Calculated properties

With r²SCAN, we obtain for AgLaO3 (Pbcm, no. 57) a bulk modulus divided by modulus of rigidity of 2.28, a longitudinal elastic wave velocity (vl) of 5.24 km s⁻¹, a transverse acoustic velocity of 2.75 km s⁻¹, a vm of 3.08 km s⁻¹, a Debye temperature θD of 372 K and a minimum lattice thermal conductivity κ_min of 0.98 W/(m K). Calculations on AuCl2Cs3 (Immm, no. 71) with r2SCAN+rVV10 yield a bulk modulus divided by modulus of rigidity of 2.52, a longitudinal elastic wave velocity (vl) of 2.26 km s⁻¹, a transverse acoustic velocity of 1.15 km s⁻¹, a vm of 1.29 km s⁻¹, a Debye temperature θD of 110 K and a minimum lattice thermal conductivity κ_min of 0.21 W/(m K). With r²SCAN, we obtain for wolframite-type ScTaO4 (P2/c) a bulk modulus divided by modulus of rigidity of 2.39, a longitudinal elastic wave velocity (vl) of 6.55 km s⁻¹, a transverse acoustic velocity of 3.39 km s⁻¹, a vm of 3.80 km s⁻¹, a Debye temperature θD of 499 K and a minimum lattice thermal conductivity κ_min of 1.4 W/(m K). With r²SCAN, we obtain for AuIn4Rh5 (P4/mmm, no. 123) (remark: metallic, and in good metals electrons carry most of the heat) a bulk modulus divided by modulus of rigidity of 2.66, a longitudinal elastic wave velocity (vl) of 4.69 km s⁻¹, a transverse acoustic velocity of 2.35 km s⁻¹, a vm of 2.64 km s⁻¹, a Debye temperature θD of 310 K and a minimum lattice thermal conductivity κ_min of 0.81 W/(m K). Calculations on Cu5Si (Cmmm, no. 65) with r²SCAN (remark: metallic, and in good metals electrons carry most of the heat) yield a bulk modulus divided by modulus of rigidity of 3.24, a longitudinal elastic wave velocity (vl) of 5.30 km s⁻¹, a transverse acoustic velocity of 2.48 km s⁻¹, a vm of 2.79 km s⁻¹, a Debye temperature θD of 368 K and a minimum lattice thermal conductivity κ_min of 1.1 W/(m K). With r²SCAN, we obtain for Zr2Ir2BiSb (Pm) a bulk modulus divided by modulus of rigidity of 2.21, a longitudinal elastic wave velocity (vl) of 4.64 km s⁻¹, a transverse acoustic velocity of 2.47 km s⁻¹, a vm of 2.76 km s⁻¹, a Debye temperature θD of 294 K and a minimum lattice thermal conductivity κ_min of 0.68 W/(m K). With r²SCAN, we obtain for CaIr5Zn7 (Imm2, no. 44) (remark: metallic, and in good metals electrons carry most of the heat) a bulk modulus divided by modulus of rigidity of 2.50, a longitudinal elastic wave velocity (vl) of 4.41 km s⁻¹, a transverse acoustic velocity of 2.25 km s⁻¹, a vm of 2.52 km s⁻¹, a Debye temperature θD of 300 K and a minimum lattice thermal conductivity κ_min of 0.79 W/(m K). Calculations on CrPdTi2 (P4/mmm, no. 123) with r²SCAN (remark: metallic, and in good metals electrons carry most of the heat) yield a bulk modulus divided by modulus of rigidity of 2.36, a longitudinal elastic wave velocity (vl) of 5.71 km s⁻¹, a transverse acoustic velocity of 2.97 km s⁻¹, a vm of 3.33 km s⁻¹, a Debye temperature θD of 404 K and a minimum lattice thermal conductivity κ_min of 1.1 W/(m K).